Simulation summary

Formula & Symmetry & Theory & Cell volume [Å³] & Number of formula units Z & Volume per atom [Å³] \\
\hline
monoclinic Bi$_{2}$In$_{2}$Ni$_{3}$ & C2/m, #12 & DFT-r2SCAN & 269.1 & 2 & 19.22 \\